DFT results

- rhombohedral praseodymium aluminate, at a temperature of 600 K: r2SCAN cubic forces at classical thermal displacements percent of harmonic 16, four phonon percent of heat carrying phonons scattering 15, tunnelling percent of conductivity 19
- Ni3Se4O10Cl2 [C2/m], at 300 K: r²SCAN+U cubic forces at classical thermal displacements percent of harmonic 16
- PbAc3Ga5O14 [P321, #150], at a temperature of 300 K: r2SCAN cubic forces at classical thermal displacements percent of harmonic 16, four phonon percent of heat carrying phonons scattering 18, tunnelling percent of conductivity 36
- BaNi(SeO3)2 [C2/c, #15], at a temperature of 300 K: r²SCAN+U cubic forces at classical thermal displacements percent of harmonic 17, four phonon percent of heat carrying phonons scattering 21, tunnelling percent of conductivity 24
- LiNi2P3O10 [P21/m], at 600 K: r²SCAN+U cubic forces at classical thermal displacements percent of harmonic 18, four phonon percent of heat carrying phonons scattering 18, tunnelling percent of conductivity 25
- CdI2-type manganese(II) iodide, at a temperature of 300 K: r²SCAN+U+rVV10 cubic forces at classical thermal displacements percent of harmonic 23, four phonon percent of heat carrying phonons scattering 9, tunnelling percent of conductivity 3
- Al11O15N [P1, #1], at a temperature of 600 K: r2SCAN cubic forces at classical thermal displacements percent of harmonic 17, four phonon percent of heat carrying phonons scattering 5, tunnelling percent of conductivity 12
- Ba3Te2Se [P-3m1, #164], at a temperature of 300 K: r²SCAN+rVV10 cubic forces at classical thermal displacements percent of harmonic 20, four phonon percent of heat carrying phonons scattering 15, tunnelling percent of conductivity 2
- PdSnS [Pca21, #29], at a temperature of 600 K: r2SCAN cubic forces at classical thermal displacements percent of harmonic 24, four phonon percent of heat carrying phonons scattering 8, tunnelling percent of conductivity 2
- double perovskite calcium orthotellurate, at a temperature of 600 K: r2SCAN cubic forces at classical thermal displacements percent of harmonic 20, four phonon percent of heat carrying phonons scattering 24, tunnelling percent of conductivity 38
- Ba6Sc2W3O18 [R-3m, #166], at a temperature of 300 K: r2SCAN cubic forces at classical thermal displacements percent of harmonic 16, four phonon percent of heat carrying phonons scattering 7, tunnelling percent of conductivity 14
- vanadyl molybdate [P4/n, #85], at a temperature of 300 K: r²SCAN+U+rVV10 cubic forces at classical thermal displacements percent of harmonic 14, four phonon percent of heat carrying phonons scattering 8, tunnelling percent of conductivity 6